stannite Cu₂ZnSiTe₄ / HSE06+SOC / undoped Seebeck coefficient (600 K): -201 μV/K / undoped Seebeck coefficient (900 K): -136 μV/K